Calculated properties

Within GGA-PBEsol, Li2 Rb2 S1 Se1 (space group P4mm) is found to have a softest optical mode frequency at q = 0 (negative if unstable) of 70.45 1/cm, a direction-averaged lattice contribution to the thermal conductivity at 300 K of 1.814 W m-1 K-1, a lattice thermal conductivity κ_⊥ (normal to c) at 300 K of 2.162 W m-1 K-1, a lattice thermal conductivity κ_L along c at 300 K of 1.117 W m-1 K-1 and an isotropic average of the lattice thermal conductivity tensor at 300 K in the absence of isotopic disorder of 1.832 W m-1 K-1.